At the r²SCAN level, Al₅N₄P (space group I4̄m2) shows an a-axis length of 3.255 Å and a lattice constant c of 22.69 Å. According to r2SCAN + spin-orbit coupling, AgPtAsS2 (space group Cmc21) (remark: The undoped crystal's own electrons and holes change the coefficient by 10 μV/K or more up to 10¹⁸ per cm³ at 300 K, up to 10¹⁹ at 600 K and up to 10²⁰ at 900 K, and the second set's often at heavier doping and lower temperature too. Those values, of which some even have their sign reversed, hang on the gap, and on giving electrons and holes the same relaxation time. r2SCAN usually makes a gap too narrow. HSE06 gives these bands a gap of 0.69 eV) has an intrinsic Seebeck coefficient at room temperature with DOS scattering of -131 μV K⁻¹ and an intrinsic Seebeck coefficient at 600 K with DOS scattering of -23 μV K⁻¹. According to r2SCAN+rVV10, CuPCl (space group R3̄m) has an electron effective mass m* of 0.36 mₑ. According to r²SCAN, a two-dimensional crystal of MoTlOI₄ (space group C2) (3 layers) (remark: not the ground state) has a surface electron affinity (EA) of 5.2 eV. At the r²SCAN level, Hf₃Cu₄Sn₄ (space group I4̄2m) shows an atomic volume of 21 Å³ per atom. According to r2SCAN+rVV10, Tl₂CuSbS₄ (space group I4̄) has a closest Cu–S contact distance of 2.28 Å, a closest Sb–S contact distance of 2.39 Å and a closest Tl–S contact distance of 3.13 Å. According to HSE06, Au₄Ge (space group P4/nbm) has a computed band gap of 0.0 eV. According to r²SCAN, Sc₂Pt₄Al₃ (space group Cmce) has a per-atom electron population of the occupied Sc(3d) states of 1.7, a centroid of the occupied Sc 3d PDOS (EF = 0) of -2.48 eV, a per-atom electron population of the occupied Pt(5d) states of 9.0, a centroid of the occupied Pt 5d PDOS (EF = 0) of -4.00 eV, a per-atom electron population of the occupied Al(3p) states of 2.3 and a centroid of the occupied Al 3p PDOS (EF = 0) of -3.99 eV. According to HSE06, SrAl₂As₂ (space group P6₃/mmc) has a computed band gap of 0.7 eV. According to r2SCAN with HSE06 band edges, Sc deposited on CdZnTe₂ (001) (remark: this method failed a lab check: a barrier's change between two contacts on one III–V crystal; this method failed a lab check: a barrier's change between two nitrides or other such compounds on Si or Ge) has a barrier height ΦBp of 1.39 eV. According to r2SCAN+rVV10, La₃YTe₄O₄ (space group C2) has a DOS near EF (about ±0.4 eV) of 0.180 states/eV per atom. According to r²SCAN, LaAg₂Zn (space group Cmcm) has a hyperbolic bandwidth of 0.00 eV and an average interband ε₂ between 800 and 2500 nm of 41. According to r²SCAN, ZrGaAl (space group Pnma) has an interband ε2 at 0.5 eV of 66, an interband ε2 at 0.75 eV of 38, an interband ε2 at 1 eV of 35, an interband ε2 at 1.25 eV of 33, an interband ε2 at 1.5 eV of 25 and an interband ε2 at 2 eV of 23. At the r²SCAN level, CrFe₅Pd (space group R3m) (remark: doubtful) shows a lowest zone-centre optic mode frequency (negative when imaginary) of 16.27 1/cm. At the r2SCAN + spin-orbit coupling level, K₆Br₅F (space group C2/m) shows a spin-splitting energy ΔE (VB) of 0.00 meV, a valence-band linear Rashba/Dresselhaus spin-splitting coefficient of 0.00 eV Å, a magnitude of the conduction-band spin splitting of 0.00 meV and a spin-splitting coefficient αCB of 0.00 eV Å. At the r2SCAN with HSE06 band edges level, the hydrogen interstitial in Y(SeO₃)F (space group P2₁/m) shows a 0–0 transition energy for electron capture starting from charge state +1 of 2.78 eV and a classical barrier for electron capture by multiphonon emission at a center of charge +1 of 0.04 eV.